Compound	Symmetry	Functional	Result
tetragonal Y2MgCBi	P4/mmm, no. 123	r2SCAN meta-GGA	cell volume 109.5 Å³; number of formula units Z 1; volume per atom 21.89 Å³
Rb2CaBrClI2	Immm	r²SCAN+D3(BJ)	volume of the conventional unit cell 550.9 Å³; number of formula units Z 2
triclinic C7H5Br2NO2	P-1, no. 2	rVV10	conventional cell volume (Z = 2) 406.9 Å³
CoNiSn6	R-3	r2SCAN meta-GGA	conventional cell volume (hexagonal axes) 544.4 Å³; number of formula units Z 3